Q: What does r2SCAN+rVV10 give for Mn$_3$MoAs$_3$ (C2/m, monoclinic)?
A: The conventional cell volume (56 atoms) is 926.8 Å³.

Task: estimate the r2SCAN+U result for CoMg$_2$O$_4$ (Cmmm, orthorhombic).
Answer: unit cell volume 140.8 Å³ and number of atoms in the cell 14

Task: estimate the r2SCAN+rVV10 result for HfInKTeSe$_6$ (P312, trigonal).
Answer: unit cell volume 312.8 Å³, number of atoms in the cell 10 and volume per atom 31.28 Å³

Q: What does r2SCAN+rVV10 give for Pa$_3$TlO$_8$ (P6$_3$/mmc, hexagonal)?
A: The unit-cell volume (Z = 2) is 358.3 Å³.

Task: estimate the DFT-LDA result for In$_2$V$_5$Nb (I4/mmm, tetragonal).
Answer: volume of the unit cell (Z = 2) 241.7 Å³ and volume per atom 15.10 Å³

Q: What does r2SCAN+rVV10 give for Ni$_2$TaS$_3$ (P2$_1$/m, monoclinic)?
A: The volume of the conventional unit cell is 204.6 Å³, the number of atoms in the cell is 12 and the volume per atom is 17.05 Å³.

Task: estimate the HSE06 hybrid DFT result for PbTlK (P6$_3$/mmc, hexagonal).
Answer: unit-cell volume (Z = 2) 248.2 Å³

Q: What does DFT (PBEsol) give for NiVGe (P$\bar{6}$m2, hexagonal)?
A: The unit cell volume is 37.43 Å³, the number of atoms in the cell is 3 and the volume per atom is 12.48 Å³.